HSE06+D3 run on GaSe [P-3m1, No. 164] finished: enthalpy of formation = -0.67 eV/atom [observed: GaSe (phase not stated): formation enthalpy = -38 kcal/mol (298 K)]